DFT results

Q: What does r²SCAN with HSE06 band edges give for interstitial As in Mg2AsN3 (Cmc21) (in equilibrium with the phases into which the crystal would decompose) (remark: further charges may be stable)?
A: The formation energy in the +3 charge state with the Fermi level at the valence band maximum is 1.04 eV, the formation energy in the +2 charge state with the Fermi level at the valence band maximum is 2.77 eV, the formation energy in the +1 charge state with the Fermi level at the valence band maximum is 4.43 eV and the formation energy in the 0 charge state with the Fermi level at the valence band maximum is 7.41 eV.

Q: What does r²SCAN+rVV10 give for C₂₈H₃₀N₄O₁₄S₂ (P1̄)?
A: The E_f is -0.42 eV per atom.

Q: What does r²SCAN+D3(BJ) give for ordered Cs₀.₂K₀.₈H (C2/m)?
A: The average electronic part of the relative permittivity is 2.669 and the n_∞ (orientational average) is 1.634.

Task: estimate the r²SCAN+rVV10 result for the (100) surface of Ba2CuGe2O7 (P-421m) (8.5 Å film).
Answer: total magnetic moment per atom 0.08 μB per atom

Task: estimate the r2SCAN result for Sc₅MoRu₆ (Immm).
Answer: Fermi-level DOS projected onto Sc 3d orbitals (per eV per Sc atom) 0.30, Fermi-level DOS projected onto Mo 4d orbitals (per eV per Mo atom) 0.50 and Fermi-level DOS projected onto Ru 4d orbitals (per eV per Ru atom) 0.32

Q: What does r2SCAN give for BaCaN4 (C2)?
A: The elastic stiffness C44 is 41.4 GPa, the elastic stiffness C55 is 38.0 GPa, the elastic stiffness C66 is 23.5 GPa, the elastic stiffness C15 is -22.5 GPa, the elastic stiffness C25 is 6.6 GPa and the elastic stiffness C35 is -4.1 GPa.

Q: What does r²SCAN+rVV10 with HSE06 band edges give for a cadmium monovacancy (V_Cd) in RbCdCl₃ (rubidium cadmium trichloride) (Pnma)?
A: The ZPL of the conduction-band-to-defect transition (initial charge state -1) is 2.33 eV, the d_FC (electron capture, initial charge state -1) is 1.54 eV, the mean phonon energy ħω for electron capture at q = -1 is 24 meV, the lower bound on the electron–phonon coupling strength (Huang–Rhys S) for electron capture at defect charge -1 is 65.2, the classical ΔE_b for nonradiative electron capture at charge -1 is 0.10 eV and the free-to-bound emission peak (radiative electron capture, initial q = -1) is 0.79 eV.

Task: estimate the r²SCAN+rVV10 with HSE06 band edges result for P41212 SiO2(001) on Pnma NdBO3(101) (remark: 4f levels left out).
Answer: valence band discontinuity ΔE_v (positive if higher in SiO₂) -0.234 eV and conduction band discontinuity ΔE_c (positive if higher in SiO₂) 0.899 eV

Task: estimate the r²SCAN with HSE06 band edges result for N on Al's site in wurtzite AlN (P63mc) (remark: further charges may be stable).
Answer: ε(3-/-) − E_v 3.78 eV, E_c − ε(3-/-) 1.82 eV, ε(4-/3-) − E_v 5.32 eV and E_c − ε(4-/3-) 0.28 eV

Task: estimate the r2SCAN result for La3Au4Ga2 (C2/m).
Answer: mean La Bader volume 21.9 Å3, mean Au Bader volume 27.3 Å3 and mean Ga Bader volume 19.0 Å3

Q: What does r²SCAN+U give for FeVMoO₇ (P1̄)?
A: The elastic stiffness C44 is 21.5 GPa, the elastic stiffness C55 is 19.3 GPa, the elastic stiffness C66 is 19.5 GPa, the elastic stiffness C14 is -4.7 GPa, the elastic stiffness C15 is -18.7 GPa and the elastic stiffness C16 is 0.4 GPa.

Task: estimate the LDA result for NaAsSe2 (R-3m).
Answer: lowest zone-center optical phonon frequency (negative if imaginary) 94.15 cm^-1